Ni4Mo5 (space group I4/mmm) / PBEsol / cell volume V: 235.9 Å³ / number of formula units Z: 2 / volume per atom: 13.10 Å³
AgLiCl2 (space group R-3m) / PET-MAD-S 1.6 (machine-learned potential) / unit-cell volume (hexagonal axes): 231.6 Å³ / number of atoms in the cell: 12
CuB2GeO6 (space group R-3) / r²SCAN / volume of the conventional unit cell (hexagonal axes): 260.7 Å³ / number of formula units Z: 3
kyanite (Al2SiO5) / r²SCAN / conventional cell volume (Z = 4): 293.2 Å³ / volume per atom: 9.163 Å³
GaIn3O6 (space group R3) / PBEsol / volume of the conventional unit cell (hexagonal axes): 357.3 Å³ / number of formula units Z: 3
Mo3Al5 (space group Fmm2) / r²SCAN / unit cell volume: 490.9 Å³ / number of formula units Z: 4
Heusler Zn2CuAu / PBE / unit cell volume (16 atoms): 235.4 Å³
ordered Hf0.5Zr0.5O2 (space group Cmmm) / PBE0 / cell volume V: 152.0 Å³ / number of atoms in the cell: 12
W3TiSi8 (space group Pmmm) / r²SCAN / unit cell volume: 162.4 Å³ / number of formula units Z: 1 / volume per atom: 13.53 Å³
Sc2TaNbO8 (space group C2) / PBE / unit cell volume (24 atoms): 271.3 Å³
Lu2LiCCl2 (space group P-3m1) / r²SCAN / conventional cell volume (6 atoms): 103.9 Å³
Rb3(SO4)F (space group I4/mcm) / r²SCAN / unit cell volume (Z = 4): 651.2 Å³
Ni3Pd2PtMnFe (space group Pm) / HSE06 (remark: doubtful: the cell isn't fully relaxed) / unit-cell volume: 110.7 Å³ / number of formula units Z: 1
NpU2Rb3S6 (space group C2/m) / r2SCAN+rVV10 / unit-cell volume (Z = 2): 682.3 Å³
ordered W0.875Mo0.125 (space group P-4m2) / PBE / cell volume V (8 atoms): 130.9 Å³ / volume per atom: 16.37 Å³
ordered PbSn2Zn0.5Hg0.5Se4 (space group C2/m) / r²SCAN / cell volume V (32 atoms): 841.7 Å³
CrF2 (space group P2_1/c) / vdW-DF-cx / cell volume (Z = 2): 79.20 Å³
Ga2CaO4 (space group P2_1) / r2SCAN+rVV10 / unit cell volume (28 atoms): 368.5 Å³ / volume per atom: 13.16 Å³
SrBa2Cs2O4 (space group C2/m) / r2SCAN+rVV10 / volume of the unit cell (18 atoms): 445.3 Å³
Al2Zr (space group P6/mmm) / PBEsol / volume of the unit cell: 53.02 Å³ / number of formula units Z: 1 / volume per atom: 17.67 Å³
ZrS3 (space group P2_1/m) / LAK / unit-cell volume: 177.4 Å³ / number of atoms in the cell: 8 / volume per atom: 22.17 Å³
ZnNi4Ca (space group P-6m2) / r²SCAN / unit cell volume: 83.28 Å³ / number of atoms in the cell: 6 / volume per atom: 13.88 Å³
La7Fe2Pb (space group P4/mbm) / PBE / cell volume (Z = 2): 605.4 Å³
CaGeIn4O8 (space group R3m) / LDA / cell volume V (hexagonal axes): 567.5 Å³ / number of atoms in the cell: 42